compound & space group & theory & result \\
\hline
Sc$_{2}$B$_{3}$N$_{5}$ & I$\bar{4}$m2, tetragonal & SCAN+rVV10 & cell volume V (20 atoms) 173.8 Å³; volume per atom 8.691 Å³ \\
γ-caesium lead triiodide & - & r2SCANh & cell volume 973.8 Å³; number of atoms in the cell 20; volume per atom 48.69 Å³ \\
SrTa$_{2}$Si$_{4}$O$_{14}$ & Cm, monoclinic & r2SCAN meta-GGA & cell volume 1198 Å³; number of atoms in the cell 84 \\
Sc$_{2}$GeSiO$_{7}$ & Cm, monoclinic & MACE-MPA-0 (machine-learned potential) & cell volume V 271.7 Å³; number of atoms in the cell 22; volume per atom 12.35 Å³ \\
CaTiNbIr2 & I-4m2 & PET-OMat-S (machine-learned potential) & cell volume (10 atoms) 203.5 Å³ \\
Hg$_{7}$S$_{2}$Se$_{5}$ & R3m, rhombohedral & rev-vdW-DF2 & cell volume (hexagonal axes, Z = 3) 1242 Å³ \\
Nb$_{5}$Ga$_{3}$ & I4/mcm, tetragonal & AM05 & unit cell volume 525.1 Å³; number of atoms in the cell 32 \\
cinnabar-type mercury(II) telluride & - & r2SCAN+rVV10 & unit cell volume 185.0 Å³; number of atoms in the cell 6; volume per atom 30.84 Å³ \\